When GeO<sub>4</sub>Sn (P-42<sub>1</sub>m) is calculated with SevenNet-0 (machine-learned potential), the unit cell volume is 133.6 Å³, the number of formula units Z is 2 and the volume per atom is 11.13 Å³.
When AgIrRu<sub>2</sub> (Pmm2) is calculated with GGA-PBEsol, the volume of the conventional unit cell (Z = 4) is 229.2 Å³.
We ran r²SCAN on Na2TaNbO6 (C2) and found that its cell volume is 268.9 Å³ and its number of formula units Z is 2.
When HgMg<sub>2</sub>SSe<sub>2</sub> (Cmc2<sub>1</sub>) is calculated with HSE, the cell volume (Z = 4) is 625.6 Å³.
We ran r²SCAN on Pa2H5 (Ibam) and found that its volume of the unit cell is 275.8 Å³, its number of formula units Z is 4 and its volume per atom is 9.850 Å³.
We ran GGA-PBEsol on Bi<sub>4</sub>S<sub>5</sub>Se (C2/m) and found that its cell volume is 562.3 Å³ and its number of atoms in the cell is 20.
We ran GGA-PBEsol on PbSSnTe (R3m) and found that its unit cell volume (hexagonal axes, Z = 3) is 376.0 Å³ and its volume per atom is 31.33 Å³.
We ran MEAM (force field) on CoFe<sub>6</sub>Mn<sub>2</sub> (R-3) and found that its unit cell volume (hexagonal axes) is 317.5 Å³ and its number of formula units Z is 3.
We ran GGA-PBEsol on NbPtRhRu (Pmmm) and found that its volume of the unit cell (4 atoms) is 58.04 Å³.
We ran GGA-PBEsol on AgAlRhRu (F-43m) and found that its conventional cell volume (Z = 4) is 227.6 Å³.
We ran GGA-PBEsol on zinc-blende CdSe and found that its cell volume V is 225.9 Å³ and its number of formula units Z is 4.
When O<sub>6</sub>SSb<sub>2</sub> (C2/c) is calculated with r²SCAN+D4, the volume of the conventional unit cell is 547.9 Å³, the number of atoms in the cell is 36 and the volume per atom is 15.22 Å³.
We ran GGA-PBE on GeSc<sub>2</sub>Te<sub>4</sub> (I-4m2) and found that its conventional cell volume (Z = 2) is 409.3 Å³.
When MgIn6Sn (P4/mmm) is calculated with r²SCAN, the unit cell volume (Z = 1) is 203.6 Å³.
We ran r²SCAN on BaBiCu (P6<sub>3</sub>/mmc) and found that its unit-cell volume (Z = 2) is 185.3 Å³ and its volume per atom is 30.88 Å³.
When Ga<sub>4</sub>Sc<sub>5</sub> (C2/m) is calculated with r²SCAN, the unit-cell volume is 353.0 Å³ and the number of atoms in the cell is 18.
When La<sub>2</sub>O<sub>3</sub> (P-4m2) is calculated with r²SCAN, the conventional cell volume (Z = 1) is 93.50 Å³.
We ran r²SCAN on EuFO (R-3m) and found that its cell volume V (hexagonal axes) is 252.6 Å³ and its number of atoms in the cell is 18.
We ran GGA-PBEsol on AlAs<sub>5</sub>B<sub>2</sub>Ga<sub>2</sub> (P1) and found that its unit cell volume is 376.5 Å³ and its number of atoms in the cell is 20.
We ran r²SCAN on ErSi (Pnma) and found that its unit cell volume (Z = 4) is 166.5 Å³.
We ran BLYP on Pb2VO2(SeO3)2Cl (P21) and found that its cell volume (28 atoms) is 500.4 Å³.
When InGaAlP3 (P3m1) is calculated with GGA-PBE, the volume of the conventional unit cell is 273.0 Å³, the number of formula units Z is 2 and the volume per atom is 22.75 Å³.
When In<sub>2</sub>LiPt (Fm-3m) is calculated with GGA-PBEsol, the volume of the conventional unit cell (16 atoms) is 275.4 Å³ and the volume per atom is 17.21 Å³.
When Cd<sub>2</sub>Mg<sub>2</sub>Se<sub>5</sub>Zn (Imm2) is calculated with GGA-PBEsol, the cell volume V is 522.2 Å³, the number of formula units Z is 2 and the volume per atom is 26.11 Å³.
When CsPd3PbSe2 (R-3m) is calculated with r²SCAN, the unit cell volume (hexagonal axes, Z = 3) is 617.0 Å³.
When TaNbP2 (Imm2) is calculated with GGA-PBEsol, the cell volume is 124.3 Å³ and the number of formula units Z is 2.
We ran EAM (force field) on Mo<sub>5</sub>Ta<sub>2</sub> (C2/m) and found that its unit cell volume (Z = 2) is 226.8 Å³.
We ran WC on CMgN<sub>2</sub> (R-3m) and found that its volume of the conventional unit cell (hexagonal axes) is 130.3 Å³ and its number of formula units Z is 3.
We ran r²SCAN on Hf<sub>3</sub>NP (Cmcm) and found that its cell volume V (20 atoms) is 307.0 Å³.
We ran optB88-vdW on C40 TaGe2 (P6422) and found that its unit cell volume is 151.6 Å³ and its number of atoms in the cell is 9.
When GaTe<sub>2</sub>Tl (I4/mcm) is calculated with r²SCAN, the unit-cell volume (16 atoms) is 508.1 Å³ and the volume per atom is 31.76 Å³.
We ran PET-OMAD-S (machine-learned potential) on MgCdZnS3 (Cm) and found that its unit cell volume is 264.5 Å³ and its number of formula units Z is 2.